Computed values

* ordered In1.5Al0.5Te3 [R3]: r2SCAN meta-GGA near-Fermi-level density of states (DOS, window half-width ≈ 0.2 eV) 0.111 states/eV per atom
* As1 Ge3 P2 [C2/m], free-standing 2D crystal, thickness of 2 layers: MACE-MPA-0+D3(BJ) (machine-learned potential) cleaving energy 0.5 J/m2
* C14H13N5OZn [P-1]: r2SCAN+rVV10 absolute value of the nuclear quadrupole coupling constant of oxygen 8.36 MHz, O NQR frequency ν_NQR (highest line) 2.23 MHz
* Be1 Pd2 [I4/mmm]: r2SCAN meta-GGA width of the hyperbolic region 0.00 eV, mean imaginary dielectric constant ε₂ due to interband transitions at wavelengths of 800 to 2500 nm 21